When Cl3KNi [P6_3cm, No. 185] is calculated with HSE06, the calculated band gap is 4.47 eV.
When Mg2Pd2Sn2Sr [R-3m, No. 166] is calculated with r²SCAN, the calculated band gap is 0.00 eV.
When the (110) surface of Rh3PtAl4 [P4/mmm] (8.3 Å film) is calculated with HSE06, the calculated band gap is 0.00 eV.
When HgMg2PbTe4 [C2/m, No. 12] is calculated with PBEsol, the calculated band gap is 0.00 eV.
When TaVCo [Ima2] is calculated with WC, the calculated band gap is 0.00 eV.
We ran HSE06 on FeP2W [P-6m2, No. 187] and found that its calculated band gap is 0.00 eV.
When BeAu2 [I4/mmm] is calculated with LAK, the calculated band gap is 0.00 eV.
We ran HSE06 on Cd4PbSe5 [Imm2, No. 44] and found that its calculated band gap is 1.90 eV.
When C10H20MgO12 [P-1, No. 2] is calculated with r2SCAN+rVV10, the calculated band gap is 3.38 eV.
We ran HSE06 on ordered Cs1.5Li0.5MgBr4 [P-3m1, No. 164] and found that its calculated band gap is 5.52 eV.
We ran r2SCAN+rVV10 on KTe3YZn [Cmcm, No. 63] and found that its calculated band gap is 1.69 eV.
We ran DD-r2SCANH with r2SCAN's spin-orbit coupling on CsRbInSb2 [Pnma] and found that its calculated band gap is 1.55 eV.
When KO9P3Zn [R3, No. 146] is calculated with HSE06, the calculated band gap is 7.10 eV.
When the AsHoO4(110) surface [I4_1/amd, No. 141] (7.5 Å film) is calculated with HSE06 (remark: doubtful), the calculated band gap is 5.30 eV.
We ran PBEsol+SOC on MoSe4Zr [P-6m2, No. 187] (on the lattice of TiMoSe4) and found that its calculated band gap is 0.00 eV.
We ran HSE06 on Rb7GdFe6O2(PO4)8 [P-1] and found that its calculated band gap is 3.71 eV.